Calculated properties

Ca2AgZn2 (space group C2/c); DFT-r2SCAN; volume 23.0 Å³/atom
orthorhombic In2Al2As3P (space group Amm2); DFT (LDA); formation energy -0.36 eV/atom
RbTlCu2Br4 (space group I222); r2SCAN+rVV10; volume 30.2 Å³/atom
Cu2HgGeSe2S2 (space group C2); r2SCAN+SOC (remark: The undoped crystal's own electrons and holes change the coefficient by 10 μV/K or more up to 10¹⁹ per cm³ at 300 K, up to 10²⁰ at 600 K and up to 10²⁰ at 900 K, and the second set's often at heavier doping and lower temperature too. Those values, of which some even have their sign reversed, hang on the gap, and on giving electrons and holes the same relaxation time. r2SCAN usually makes a gap too narrow. HSE06 gives these bands a gap of 0.74 eV); undoped Seebeck coefficient (best conducting, 300 K) -73 μV/K; undoped Seebeck coefficient (best conducting, 600 K) -52 μV/K; undoped Seebeck coefficient (best conducting, 900 K) -54 μV/K; undoped Seebeck coefficient (second, 300 K) -99 μV/K; undoped Seebeck coefficient (second, 600 K) -67 μV/K; undoped Seebeck coefficient (second, 900 K) -66 μV/K
Ca2MgO3 (space group P2/m); DFT-r2SCAN; density 3.21 g/cm³; energy above competing phases 92 meV/atom; cohesive energy 5.44 eV/atom
tetragonal CuHg2BS4 (space group I-4); DFT (LDA); volume 18.2 Å³/atom
CsCl-type ThBi; DFT-r2SCAN; magnetic moment 0.39 μB/atom
monoclinic Sr2Ag2ZrS5 (space group C2/m); HSE06+SOC; undoped conductivity over relaxation time (600 K) 6.5e-05 ×10¹⁸ per Ω m s; undoped conductivity over relaxation time (900 K) 0.0049 ×10¹⁸ per Ω m s
HgZnSi2As4 (space group I-42m); r2SCAN+rVV10; density 5.74 g/cm³; energy above competing phases 90 meV/atom; cohesive energy 3.11 eV/atom; states at Fermi level 0.00 per eV per atom
amorphous Al56Si44 oxide; a learned potential; density 2.541 g/cm³; number density 75.696 atoms/nm³; mean coordination of the cations 4.183
tetragonal FrRbK2OBr2 (space group I4mm); r2SCAN+D3(BJ)-ATM; lowest optical phonon at the zone centre (negative if imaginary) 32.74 cm⁻¹; mean electronic relative permittivity 2.750; long-wavelength refractive index (mean over directions) 1.658
trigonal AgIrSbO6 (space group P-31c); DFT-r2SCAN; log moment slope with log volume 2.60; hydrostatic bulk modulus 67.6 GPa